## La4Pd3Bi8 (P-4m2)
r2SCAN+rVV10 results
mean La Bader volume: 23.4 Å³
mean Pd Bader volume: 20.9 Å³
mean Bi Bader volume: 33.9 Å³

## alpha-La3Al11
r2SCAN results
mean La Bader volume: 23.1 Å³
mean Al Bader volume: 20.4 Å³

## C4H16Mo4N2O14 (P-1)
r2SCAN+U+rVV10 results
mean N Bader volume: 10.6 Å³
mean H Bader volume: 4.5 Å³
mean Mo Bader volume: 9.1 Å³
mean C Bader volume: 8.7 Å³
mean O Bader volume: 15.6 Å³

## Rb2Nb3Br9 (C2/m)
r2SCAN+rVV10 results
mean Rb Bader volume: 28.6 Å³
mean Nb Bader volume: 14.8 Å³
mean Br Bader volume: 34.8 Å³

## TaV3Se8 (P-6m2)
r2SCAN+rVV10 results
mean Ta Bader volume: 13.6 Å³
mean V Bader volume: 10.0 Å³
mean Se Bader volume: 26.0 Å³

## ZnMoN2 (P6_3mc)
r2SCAN results
mean Zn Bader volume: 10.3 Å³
mean Mo Bader volume: 10.6 Å³
mean N Bader volume: 10.6 Å³

## Ba4Ag (Fdd2)
r2SCAN results
mean Ba Bader volume: 59.3 Å³
mean Ag Bader volume: 55.7 Å³

## LaFeSn3 (I4mm)
r2SCAN results
mean La Bader volume: 24.7 Å³
mean Fe Bader volume: 16.2 Å³
mean Sn Bader volume: 27.8 Å³